Calculated properties

We ran r2SCAN shifted to the HSE06 gap on AlP (P4_2/mnm) and found that its calculated onset above band gap is 1.04 eV, its onset of direct absorption at 10 per μm is 3.92 eV, its direct absorption at 589 nm is 0.00 per μm and its efficiency of an ideal solar cell 0.5 μm thick by direct absorption is 1.3 %.
When BaPb2Ti2O7 (R32) is calculated with r²SCAN, the volume is 19.2 Å³ per atom.
We ran r²SCAN on Mg5Ag2Ga2 (C2/m) and found that its elastic constant (C11) is 95.3 GPa, its elastic constant (C12) is 38.9 GPa, its elastic constant (C13) is 36.9 GPa, its elastic constant (C22) is 92.5 GPa, its elastic constant (C23) is 39.0 GPa and its elastic constant (C33) is 88.0 GPa.
We ran r²SCAN on the (10-11) surface of KSr5Mn6O18 (P63/mcm) and found that its surface energy is 1.16 J/m².
When Ti3Ga4 (I4/mmm) is calculated with r²SCAN, the wavelength (dip in reflectance) is 740 nm and the reflectance (dip in reflectance) is 46 %.
When BaLaCuTeS2 (Cmcm) is calculated with HSE06+SOC, the undoped conductivity over relaxation time (a, 900 K) is 0.00064 ×10¹⁸ per Ω m s, the undoped conductivity over relaxation time (b, 900 K) is 8.9e-05 ×10¹⁸ per Ω m s and the undoped conductivity over relaxation time (c, 900 K) is 0.00020 ×10¹⁸ per Ω m s.
We ran r²SCAN on Zn2CrN3 (Cmc2_1) and found that its elastic constant (C11) is 276 GPa, its elastic constant (C12) is 119 GPa, its elastic constant (C13) is 117 GPa, its elastic constant (C22) is 270 GPa, its elastic constant (C23) is 124 GPa and its elastic constant (C33) is 282 GPa.
We ran r2SCAN+rVV10 on Rb2ReBr2Cl4 (I4/mmm) and found that its mean spins with what they induce (Re) is 3 μB.
We ran HSE06 on TlScF6 (R-3) (uniaxial strain ∥ [0001]: +3.6%, transverse dimensions constant) and found that its calculated smallest direct gap is 6.237 eV.
We ran HSE06 with spin-orbit coupling on Li6Nb2O7 (P-1) and found that its calculated band gap is 1.29 eV.
We ran r2SCAN+U+rVV10 on MnWO4(SeO3) (P-1) and found that its density is 6.07 g/cm³ and its energy above competing phases is 111 meV/atom.
When SrSe3 (P-421m) is calculated with HSE06, the calculated band gap is 1.96 eV.
When Li4CdP2 (R-3m) is calculated with rSCAN, the calculated band gap is 0.87 eV.
When the (1 0 0) surface of LaAu3In4 (P4/mmm) (top layer a half layer of Au2In2, then LaAuIn2) is calculated with r²SCAN, the work function is 4.20 eV.
We ran HSE06 on SrMg2In (F-43m) and found that its longitudinal speed of sound in a polycrystal is 3.822 km/s, its transverse speed of sound in a polycrystal is 2.165 km/s and its elastic Debye temperature is 237.9 K.
We ran r²SCAN on CsGd2F7 (Cmmm) and found that its electron density of states mass is 42 m_e, its effective density of conduction states at 300 K is 6.8e+21 per cm³, its distance to the next conduction band of its spin is 0.00 eV, its hole mass is 11 m_e, its hole density of states mass is 21 m_e and its effective density of valence states at 300 K is 2.4e+21 per cm³.
We ran LAK on Cs2NiPdC4N4Br2 (I4/mmm) and found that its largest spin moment on one atom is 1.643 μB.
When the 119Sn nuclear gamma resonance (NGR) spectrum of La2Pt4Sn3Bi (P-4m2) is calculated with r²SCAN, the mean isomer shift against CaSnO3 or SnO2 is 1.66 mm/s.
We ran r2SCAN+U on Sr2FeMoO6 (P21/c) and found that its site moments (Fe) is 3.94 μB and its site moments (Mo) is -0.45 μB.
We ran BLYP on Gd5Si3 (P6_3/mcm) and found that its energy of formation is -0.59 eV per atom.
When CuAlTeSe (I2_12_12_1) is calculated with HSE06+SOC, the undoped Seebeck coefficient (900 K) is -542 μV/K.
We ran r2SCAN+U+rVV10 on VO(H2PO2)2·H2O (C2/c) and found that its nearest neighbours (H–O) is 0.97 Å, its nearest neighbours (H–P) is 1.40 Å, its nearest neighbours (P–O) is 1.52 Å and its nearest neighbours (V–O) is 1.60 Å.
When Fe2O(PO4) (C2/c) is calculated with HSE06, the net moment is 0.00 μB per atom.
When Fe5Al3 (Cmmm) (-0.75% [001] uniaxial strain) is calculated with r²SCAN (remark: doubtful: it relaxed to a cell whose proportions differ from the given one's by over 8%), the volume is 12.4 Å³ per atom.